Compound, Space group, Case, Theory, Result
ordered Sc₀.₇₅Al₀.₂₅N, C2/m, "(001)-plane biaxial strain: +1.5%, cell clamped out of plane", LDA, theoretical energy band gap 0.18 eV
YScIn2O6, R3, -, r2SCAN, shear modulus 66.9 GPa; Young's modulus E 177 GPa; Poisson's ratio (μ) 0.33; ρ 5.89 g/cm3; bulk modulus under hydrostatic loading 166 GPa; elastic anisotropy index Aᵁ 0.15